Computed values

- rhombohedral Cd2Al2O5 (No. 160): MACE-MPA-0 (machine-learned potential) unit cell volume (hexagonal axes) 326.6 Å³, number of formula units Z 3
- monoclinic MoReS4 (No. 12): PBE+D3(BJ) conventional cell volume (24 atoms) 408.5 Å³
- monoclinic CuCl2 (No. 14): r2SCAN+U volume of the unit cell 120.5 Å³, number of atoms in the cell 6
- rhombohedral Ag6CrCl12 (No. 148): r2SCAN+rVV10 volume of the unit cell (hexagonal axes) 1280 Å³, number of atoms in the cell 57
- orthorhombic Pb3S2Te (No. 71): B3PW91 volume of the unit cell 354.7 Å³, number of atoms in the cell 12
- monoclinic Zn2Sb2O7 (No. 12): DFT-PBEsol volume of the conventional unit cell 316.7 Å³, number of formula units Z 2
- monoclinic HfZr3Ga4 (No. 8): hybrid DFT (HSE06) unit cell volume (16 atoms) 305.6 Å³
- rhombohedral NiPbF6 (No. 148): PET-OMat-S (machine-learned potential) cell volume V (hexagonal axes) 351.0 Å³, number of formula units Z 3
- cubic Sr2YPtO6 (No. 225): DFT (r2SCAN) unit cell volume 559.2 Å³, number of formula units Z 4
- tetragonal Hf2Te3 (No. 119): rev-vdW-DF2 unit cell volume 298.8 Å³, number of atoms in the cell 10
- Nb5Ge (Cmmm): DFT-PBEsol cell volume (12 atoms) 203.3 Å³, volume per atom 16.94 Å³
- trigonal Pt4Se3S5 (No. 156): optB88-vdW unit cell volume (12 atoms) 243.7 Å³
- cubic Ti4As3 (No. 220): DFT (r2SCAN) unit cell volume 450.0 Å³, number of formula units Z 4
- tetragonal CaMgNi6C2 (No. 123): DFT-PBE unit cell volume (10 atoms) 117.1 Å³
- cubic TaP (No. 225): AM05+SOC cell volume V 125.4 Å³, number of formula units Z 4, volume per atom 15.68 Å³
- cubic FrH (No. 225): r2SCAN+rVV10 volume of the unit cell 262.8 Å³, number of formula units Z 4